Within PET-OMat-S (machine-learned potential), Ga2AsBi (space group I-42d) is found to have a volume of the unit cell (Z = 4) of 453.2 Å³.

Sc$_3$B$_4$Br (space group R$\bar{3}$m) was studied in r²SCAN, where its volume of the unit cell (hexagonal axes) equals 301.4 Å³ and its number of formula units Z equals 3.

Within PBE+U, Gd3Pd2Si3 (space group Cmcm) is found to have a volume of the unit cell (32 atoms) of 648.0 Å³ and a volume per atom of 20.25 Å³.

Within r2SCAN+rVV10, RbDy2CuS4 (space group Cmcm) is found to have a volume of the unit cell of 733.1 Å³ and a number of formula units Z of 4.

Within EAM (force field), Pt3Au2 (space group P-3m1) is found to have a volume of the unit cell of 79.36 Å³ and a number of atoms in the cell of 5.

Within PBE+U, TiGe$_2$O$_6$ (space group C222) is found to have a volume of the unit cell (18 atoms) of 327.5 Å³.

LaPd$_2$Ge$_2$ (space group I4/mmm) was studied in MACE-MPA-0 (machine-learned potential), where its volume of the unit cell equals 197.3 Å³ and its number of formula units Z equals 2.

cubic ScN was studied in PET-OMAD-S (machine-learned potential), where its volume of the unit cell (8 atoms) equals 89.09 Å³.